[r2SCAN meta-GGA] Hf3NiRh2Ga3 (space group P-62m) (remark: metallic, and in good metals electrons carry most of the heat): B/G ratio = 2.34, vl = 4.78 km s⁻¹, shear wave velocity = 2.49 km s⁻¹, vm = 2.79 km s⁻¹, Debye temp. = 329 K, minimum lattice thermal conductivity = 0.85 W/(m·K)
[r2SCAN+rVV10] tetragonal ordered Cs₁.₅Rb₀.₅S (space group P-4m2, no. 115): electron band mass = 0.36 m_e
[r2SCAN meta-GGA] monoclinic Pt₂LaGe₂ (space group P2₁/m, no. 11): Ge 4s orbital occupancy per atom = 1.4, EF-referenced center of mass of the occupied Ge 4s partial DOS = -9.18 eV, Ge 4p orbital occupancy per atom = 2.8, EF-referenced center of mass of the occupied Ge 4p partial DOS = -3.77 eV
[HSE06 hybrid DFT] monoclinic RuYCa₂O₆ (space group Pc, no. 7): calculated bandgap energy = 2.89 eV
[r2SCAN+rVV10] tetragonal SnIrBa₂N (space group P4/mmm, no. 123): principal EFG component Vzz at the N site = -5.82 ×10²¹ V/m², quadrupole asymmetry parameter for nitrogen = 0.00, absolute value of eQV_zz/h at the nitrogen nucleus = 2.87 MHz, highest pure quadrupole resonance frequency of nitrogen = 2.16 MHz
[r2SCAN+rVV10] orthorhombic germanium monoxide (space group Imm2, no. 44), freestanding sheet, 1 layer: cleavage energy Ecl = 0.11 J m-2
[r2SCAN + SOC] trigonal CoFe₂ (space group P-3m1, no. 164): orbital magnetic moment of cobalt with spins along c = 0.073 μ_B, orbital contribution to the Co magnetic moment with spins oriented along the a axis = 0.070 μ_B
[HSE06 hybrid DFT] chalcopyrite silver indium selenide (space group I-42d, no. 122), (101) facet, Ag-terminated, with Se and Ag beneath, from the bulk band edges: surface electron affinity (EA) = 4.92 eV
[r2SCAN meta-GGA] TiMn6Al6 (space group Imm2): first-neighbor distance r(Mn–Mn) = 2.46 Å, distance between the nearest manganese and aluminum atoms = 2.57 Å, distance between the nearest titanium and aluminum atoms = 2.85 Å
[r2SCAN meta-GGA] tetragonal AlCu₂Ti₃ (space group P4/mmm, no. 123): bulk resistivity at room temperature = 33.4 μΩ-cm
[r2SCAN+rVV10] PrTbNBr3 (space group C2/m): b-axis hole effective mass = 0.82 m_e
[r2SCAN+rVV10] Fe(110)/corundum-structured In₂O₃(0001) (remark: this method failed a lab check: a work of adhesion's change between two substrates): work of separation W_sep = 1.82 J m-2, adhesion energy Wad (capped at twice the metal's surface energy) = 1.82 J m-2, Young contact angle θY = 111 degrees
[GFN1-xTB (tight binding)] Si7C (space group Pm): lowest q = 0 optical phonon frequency ν_opt (minus sign if imaginary) = 92.13 cm-1
[MACE-MPA-0 (machine-learned potential)] tetragonal PtNb₇ (space group I4/mmm, no. 139): polycrystalline shear modulus in the Voigt-Reuss-Hill approximation = 50.29 GPa, Hill Young's modulus EH = 140.0 GPa, elastic stiffness c11 = 280.9 GPa, elastic stiffness c12 = 204.0 GPa, elastic stiffness c13 = 165.6 GPa, elastic stiffness c33 = 315.6 GPa
[r2SCAN meta-GGA] triclinic PbNa₂P₂O₇ (space group P-1, no. 2): pressure coefficient of the band gap dE_g/dP = 28.7 meV/GPa, calculated derivative of the band gap with respect to ln V = -1.16 eV, calculated direct band gap deformation potential ∂Eg,dir/∂ln V = -1.21 eV, bulk modulus = 40.6 GPa
[Boltzmann equation in PET-MAD, on a structure that the potential relaxed and DFT didn't] tetragonal SnMgAg₂Se₄ (space group I-4, no. 82), temperature: 300: off-diagonal share of the lattice thermal conductivity at 300 K in an MLIP-based BTE calculation = 21.74 %, four-phonon scattering rate normalized to the total rate for heat-carrying phonons at 300 K (BTE with MLP force constants) = 37.7 %, MLIP-BTE mean free path Λ50 at 50% thermal conductivity accumulation at 300 K = 10.0 nm, MLIP lattice thermal conductivity in the a direction at 300 K from the phonon BTE = 0.56 W/(m·K), MLIP-based phonon thermal conductivity in the b direction at 300 K from Boltzmann transport theory = 0.56 W/(m·K), MLIP-based BTE lattice thermal conductivity along c at 300 K = 0.46 W/(m·K)
[an optimally tuned hybrid (PBE-based, with a spin-orbit correction)] monoclinic tungsten(VI) oxide (space group P2₁/c, no. 14): calculated smallest vertical gap minus fundamental gap at the optimally tuned hybrid level = 0.00 eV
[r2SCAN meta-GGA] hexagonal GaW₃C₂ (space group P6₃/mmc, no. 194), -0.8% biaxial strain in the (0001) plane: cell length a = 3.041 Å, c = 18.42 Å, theoretical density = 14.53 g cm⁻³, average nearest-neighbor distance ⟨dNN⟩ = 2.229 Å, shortest Ga–neighbor distance in the first coordination shell = 2.772 Å, longest center-to-vertex distance in the Ga coordination polyhedron = 3.041 Å
[r2SCAN+rVV10] triclinic C₁₅H₁₉NO (space group P-1, no. 2): shear elastic modulus = 4.8 GPa, E = 12.7 GPa, Poisson's ratio σ = 0.31, theoretical density = 1.25 g cm⁻³, bulk modulus = 10.9 GPa, A^U = 1.5
[DFT-LDA] cubic lithium hexahydridoplatinate(IV) (space group Fm-3m, no. 225): lowest q = 0 optical phonon frequency ν_opt (minus sign if imaginary) = 205.5 cm-1, mean electronic dielectric constant ε∞ = 4.689, orientationally averaged refractive index in the long-wavelength limit = 2.166, birefringence Δn (ne − no) = 0.000
[r2SCAN meta-GGA] V3C (space group Pnma): unscreened free-carrier plasma energy ħω_p = 2.66 eV, minimum principal-axis bare plasma energy ħω_p,min = 1.98 eV, lowest plasmon energy = 15.61 eV, solar absorptance at zero transmittance = 40 %, T_lum (film thickness 10 nm) = 16 %, bandwidth of hyperbolic dispersion = 0.00 eV
[r2SCAN meta-GGA] tetragonal PtFeMn₂ (space group I-4m2, no. 119): μ_0M_s = 0.59 T, spin polarisation at the Fermi level = -36 %
[r2SCAN meta-GGA] tetragonal AgY₂La₂ (space group I4/mmm, no. 139): resistivity–mean free path product along the worst axis = 33.6 ×10⁻¹⁶ Ω m², spin polarization P of the electric current = -10 %
[rMS-RPBEl] rhombohedral CrNaSe₂ (space group R3m, no. 160), (11-20) facet, 3.7 Å film: maximum atom-resolved spin moment = 3.168 μ_B
[r2SCAN meta-GGA] 413 MAX phase Ti₄AlN₃: plasma frequency = 1.7 eV, Fermi-surface rms of the electron group velocity = 0.30 ×10⁶ m/s, ħω_ln = 36 meV, coupling-weighted RMS phonon energy = 44 meV, product λ⟨ω²⟩ of electron-phonon coupling strength and mean-square phonon energy = 240 meV², phonon energy at which the cumulative electron-phonon coupling λ(ω) reaches half its total = 33 meV
[r2SCAN+rVV10] W(110)/SnO₂(100) (remark: the interface didn't stay intact): equilibrium interface separation deq = 1.28 Å
[r2SCAN meta-GGA] orthorhombic ordered ZrAsTe₀.₅Se₀.₅ (space group Imm2, no. 44): unscreened plasma frequency = 0.60 eV, √⟨v_F²⟩ = 2.53 ×10⁵ m/s, ρ0λ product = 408 ×10⁻¹⁶ Ω m², ħω_p,min = 0.36 eV, ħω_p (max) = 0.79 eV, resistivity–mean free path product along the best axis = 257 ×10⁻¹⁶ Ω m²
[r2SCAN meta-GGA] orthorhombic Zn₅PtTi₆ (space group Cmmm, no. 65): DOS at the Fermi level = 0.55 per eV per atom
[r2SCAN+rVV10] orthorhombic NbAsPCl₁₃ (space group Cmc2₁, no. 36): E_above_hull = 6 meV atom⁻¹, cohesive energy Ec = 3.06 eV/atom, theoretical density = 2.47 g cm⁻³
[r2SCAN meta-GGA] orthorhombic GaLa₃OS₅ (space group Pnma, no. 62): La root mean square displacement (1D RMSD) at 0 K = 0.035 Å, Ga root mean square displacement (1D RMSD) at 0 K = 0.042 Å, O root mean square displacement (1D RMSD) at 0 K = 0.059 Å, S root mean square displacement (1D RMSD) at 0 K = 0.053 Å
[r2SCAN meta-GGA] tetragonal lithium hexafluorostannate (space group P4₂/mnm, no. 136): shear elastic modulus = 30.9 GPa, E = 78.1 GPa, Poisson's ratio σ = 0.26, theoretical density = 4.07 g cm⁻³, bulk modulus = 54.9 GPa, A^U = 0.64
[r2SCAN meta-GGA] monoclinic Sn₄Au₂Y₃ (space group C2/m, no. 12): DOS at the Fermi level = 0.42 per eV per atom